When PtS₄Zr (Cm, no. 8) is calculated with optB86b-vdW, the cell volume V is 238.3 Å³ and the number of atoms in the cell is 12.

We ran r²SCAN on Mn₂Pt₃Sb₃Th (Imm2, no. 44) and found that its unit-cell volume (Z = 2) is 406.4 Å³ and its volume per atom is 22.58 Å³.

When AlGa₂InSb₄ (Ama2, no. 40) is calculated with LDA, the unit cell volume is 934.2 Å³, the number of formula units Z is 4 and the volume per atom is 29.19 Å³.

We ran LDA on LiGeBiTe3 (P3m1) and found that its unit-cell volume (Z = 1) is 162.8 Å³ and its volume per atom is 27.13 Å³.

We ran r²SCAN on Hf₄Ru (P1̄, no. 2) and found that its unit cell volume is 99.43 Å³ and its number of atoms in the cell is 5.

When CaTiO2Te (P3m1) is calculated with GGA-PBE, the cell volume is 83.80 Å³, the number of atoms in the cell is 5 and the volume per atom is 16.76 Å³.

When CsNa₂NbSe₄ (I4̄2m, no. 121) is calculated with PET-MAD-S 1.6+D3(BJ) (machine-learned potential), the unit cell volume (Z = 2) is 516.4 Å³.

When AsCrNi (P4/nmm, no. 129) is calculated with GGA-PBE, the unit cell volume is 80.70 Å³ and the number of formula units Z is 2.

We ran r²SCAN on AuClCs₂ (Cmcm, no. 63) and found that its cell volume V is 674.3 Å³, its number of atoms in the cell is 16 and its volume per atom is 42.14 Å³.

When AlF₆LiZn (P3̄1c, no. 163) is calculated with SevenNet-0 (machine-learned potential), the unit cell volume (18 atoms) is 188.7 Å³.

When MgRu2Sb (I4/mmm) is calculated with r²SCAN, the unit-cell volume (Z = 4) is 245.6 Å³.

We ran GGA-PBEsol on CoGa₂Mn (I4/mmm, no. 139) and found that its unit cell volume (Z = 2) is 99.20 Å³ and its volume per atom is 12.40 Å³.

We ran rev-vdW-DF2 on SSb₂Se₂ (P3̄m1, no. 164) and found that its unit cell volume (5 atoms) is 133.4 Å³ and its volume per atom is 26.68 Å³.

When Li₄N₁₀Re₅ (Cm, no. 8) is calculated with r²SCAN, the unit cell volume is 370.5 Å³, the number of atoms in the cell is 38 and the volume per atom is 9.750 Å³.

We ran GGA-PBEsol on GaPt₂Ti₃ (P4/mmm, no. 123) and found that its cell volume V (6 atoms) is 90.12 Å³.

We ran r²SCAN on MgS₄W (P2/c, no. 13) and found that its unit cell volume is 246.2 Å³ and its number of atoms in the cell is 12.